At the PBEsol level, MgRuO4 [Pnc2] (+1.6% biaxial strain in the (001) plane) (remark: without LO-TO splitting) shows a highest zone-center phonon of 714 cm-1.
According to r²SCAN, the 99Ru Mössbauer spectrum of cubic Ru₂AlSn [Fm-3m] has an isomer shift against Ru metal (Ru) of -0.63 mm/s and a quadrupole coupling (Ru) of 0.00 mm/s.
At the r²SCAN+rVV10 with HSE06 band edges level, N on S's site in NbS3-I [P-1] (site 2i at 0.04 0.13 0.84) shows an emission width at 300 K (hole capture at charge -1) of 0.31 eV.
According to r²SCAN+rVV10 with HSE06 band edges, orthorhombic ScAlN₂ (010) [wurtzite (10-10)] contacted by cubic NiMnSb (110) (remark: this method failed a lab check: a barrier's change between two metals on one substrate) has an electron barrier of 2.45 eV and a hole barrier of 1.76 eV.